Q: What does DFT (r2SCAN) give for Bi3AuO6 (110) in P2/m (outermost layer O, subsurface O and O, from the bulk band edges)?
A: The E_vac − E_VBM is 5.57 eV.